First-principles data

We ran r²SCAN on HfPtNiZn (space group F-43m) and found that its lowest optical phonon frequency at Γ (imaginary shown as negative) is 108.5 cm⁻¹.
We ran PBEsol+SOC on HfPdRuGa (space group F-43m) and found that its electronic DOS in a window of about ±0.2 eV centered on the Fermi energy is 0.657 states/eV per atom.